Calculated properties

Q: What does r²SCAN give for NaClO3 (P213) (remark: signs depend on the cell's orientation)?
A: The ionic contribution to the electro-optic coefficient r41 is -0.44 pm/V.